DFT results

Bi1 Li1 S1 Th1 in P4/nmm; r²SCAN shifted to the HSE06 gap; refractive index in the long-wavelength limit 3.79; ε∞ 14.4; index of refraction at 589 nm 4.62; long-wavelength birefringence 0.322; double refraction for 589 nm light 0.213; photon energy hν at the 1 per micron onset of direct absorption 1.08 eV
F6 Hf1 Hg1 in R3̄; r²SCAN shifted to the HSE06 gap; refractive index in the long-wavelength limit 1.53; ε∞ 2.34; index of refraction at 589 nm 1.54; long-wavelength birefringence 0.017; double refraction for 589 nm light 0.019; Abbe number Vd 62
TlCmTe₂ in R3̄m; r²SCAN+rVV10 shifted to the HSE06 gap; refractive index in the long-wavelength limit 3.08; ε∞ 9.51; index of refraction at 589 nm 3.80; long-wavelength birefringence 0.023; double refraction for 589 nm light 0.321; photon energy hν at the 1 per micron onset of direct absorption 1.92 eV
Ge1 O3 Ti1 in R3̄; r²SCAN+U+rVV10 shifted to the HSE06 gap; refractive index in the long-wavelength limit 2.32; ε∞ 5.37; index of refraction at 589 nm 2.53; long-wavelength birefringence 0.170; double refraction for 589 nm light 0.236; photon energy hν at the 1 per micron onset of direct absorption 2.32 eV
Ag2 K2 S4 U1 in C2/m; r²SCAN shifted to the HSE06 gap; refractive index in the long-wavelength limit 2.23; ε∞ 4.96; index of refraction at 589 nm 2.34; long-wavelength birefringence 0.178; double refraction for 589 nm light 0.254; photon energy hν at the 1 per micron onset of direct absorption 2.71 eV
P1 Sr1 Te3 in P2₁/c; r²SCAN+rVV10 shifted to the HSE06 gap; refractive index in the long-wavelength limit 2.96; ε∞ 8.78; index of refraction at 589 nm 3.82; long-wavelength birefringence 0.099; double refraction for 589 nm light 0.349; photon energy hν at the 1 per micron onset of direct absorption 1.98 eV
Ag1 As1 K2 in Cmcm; r²SCAN+rVV10 shifted to the HSE06 gap; refractive index in the long-wavelength limit 2.58; ε∞ 6.68; index of refraction at 589 nm 3.23; long-wavelength birefringence 0.434; double refraction for 589 nm light 0.926; photon energy hν at the 1 per micron onset of direct absorption 2.22 eV
Cu1 Li1 Se3 Th1 in Cmcm; r²SCAN shifted to the HSE06 gap; refractive index in the long-wavelength limit 2.63; ε∞ 6.91; index of refraction at 589 nm 2.89; long-wavelength birefringence 0.157; double refraction for 589 nm light 0.173; photon energy hν at the 1 per micron onset of direct absorption 2.50 eV
Bi2 P1 Sb1 Sr6 in P2₁/c; r²SCAN shifted to the HSE06 gap+SOC; refractive index in the long-wavelength limit 2.97; ε∞ 8.85; index of refraction at 589 nm 3.56; long-wavelength birefringence 0.087; double refraction for 589 nm light 0.151; photon energy hν at the 1 per micron onset of direct absorption 1.12 eV
Ba2CeNbO6 in I4/m; r²SCAN+U shifted to the HSE06 gap; refractive index in the long-wavelength limit 2.03; ε∞ 4.13; index of refraction at 589 nm 2.09; long-wavelength birefringence 0.017; double refraction for 589 nm light 0.003; photon energy hν at the 1 per micron onset of direct absorption 4.40 eV
F6 Mo1 Rb1 Sr1 in Imma; r²SCAN+U shifted to the HSE06 gap; refractive index in the long-wavelength limit 1.50; ε∞ 2.26; index of refraction at 589 nm 1.51; long-wavelength birefringence 0.024; double refraction for 589 nm light 0.025; Abbe number Vd 63
Ca2 Ni1 O6 Ti1 in R3̄; r²SCAN+U shifted to the HSE06 gap; refractive index in the long-wavelength limit 2.73; ε∞ 7.43; index of refraction at 589 nm 3.43; long-wavelength birefringence 0.035; double refraction for 589 nm light 0.165; photon energy hν at the 1 per micron onset of direct absorption 2.21 eV
H4 K2 Pt1 in P4₂/mnm; r²SCAN shifted to the HSE06 gap; refractive index in the long-wavelength limit 1.75; ε∞ 3.06; index of refraction at 589 nm 1.80; long-wavelength birefringence 0.010; double refraction for 589 nm light 0.001; Abbe number Vd 20
Bi1 Ce1 F2 Se2 in R3̄m; r²SCAN shifted to the HSE06 gap; refractive index in the long-wavelength limit 2.55; ε∞ 6.52; index of refraction at 589 nm 2.72; long-wavelength birefringence 0.076; double refraction for 589 nm light 0.070; photon energy hν at the 1 per micron onset of direct absorption 3.51 eV
Al1 K2 Na1 P2 in Ibam; r²SCAN+rVV10 shifted to the HSE06 gap; refractive index in the long-wavelength limit 2.38; ε∞ 5.68; index of refraction at 589 nm 2.61; long-wavelength birefringence 0.083; double refraction for 589 nm light 0.092; photon energy hν at the 1 per micron onset of direct absorption 2.79 eV
Na2 O6 Pu1 Tl3 in C2/m; r²SCAN shifted to the HSE06 gap; refractive index in the long-wavelength limit 2.49; ε∞ 6.19; index of refraction at 589 nm 2.76; long-wavelength birefringence 0.031; double refraction for 589 nm light 0.081; photon energy hν at the 1 per micron onset of direct absorption 2.45 eV
F6 Rb3 Y1 in I4/mmm; r²SCAN shifted to the HSE06 gap; refractive index in the long-wavelength limit 1.38; ε∞ 1.90; index of refraction at 589 nm 1.39; long-wavelength birefringence 0.005; double refraction for 589 nm light 0.005; Abbe number Vd 89
Cr2 Fe1 S3 Se1 in Imm2; r²SCAN shifted to the HSE06 gap; refractive index in the long-wavelength limit 3.12; ε∞ 9.75; index of refraction at 589 nm 3.33; long-wavelength birefringence 0.074; double refraction for 589 nm light 0.241; photon energy hν at the 1 per micron onset of direct absorption 1.82 eV
Ir2 Nb1 Sb2 Y1 in Pmn2₁; r²SCAN shifted to the HSE06 gap; refractive index in the long-wavelength limit 3.86; ε∞ 14.9; index of refraction at 589 nm 5.07; long-wavelength birefringence 0.051; double refraction for 589 nm light 0.118; photon energy hν at the 1 per micron onset of direct absorption 2.02 eV
In1 Na2 Sb1 Se4 in P2/m; r²SCAN+rVV10 shifted to the HSE06 gap; refractive index in the long-wavelength limit 3.03; ε∞ 9.17; index of refraction at 589 nm 3.73; long-wavelength birefringence 0.306; double refraction for 589 nm light 0.884; photon energy hν at the 1 per micron onset of direct absorption 1.76 eV
scandium chromite in P2₁3; r²SCAN+U shifted to the HSE06 gap; refractive index in the long-wavelength limit 2.10; ε∞ 4.42; index of refraction at 589 nm 2.15; Abbe number Vd 31; photon energy hν at the 1 per micron onset of direct absorption 4.50 eV; calculated onset energy in excess of the band gap Eg 0.02 eV
Br8 Cs3 Sr1 Tl3 in R3̄m; r²SCAN+rVV10 shifted to the HSE06 gap; refractive index in the long-wavelength limit 1.79; ε∞ 3.20; index of refraction at 589 nm 1.84; long-wavelength birefringence 0.013; double refraction for 589 nm light 0.015; Abbe number Vd 24
Br1 Li1 O2 Po1 in P2₁/m; r²SCAN shifted to the HSE06 gap; refractive index in the long-wavelength limit 2.12; ε∞ 4.49; index of refraction at 589 nm 2.20; long-wavelength birefringence 0.094; double refraction for 589 nm light 0.114; Abbe number Vd 19
Cl6 Hg1 Rb2 Zr1 in R3̄; r²SCAN+rVV10 shifted to the HSE06 gap; refractive index in the long-wavelength limit 1.83; ε∞ 3.35; index of refraction at 589 nm 1.90; long-wavelength birefringence 0.011; double refraction for 589 nm light 0.015; Abbe number Vd 13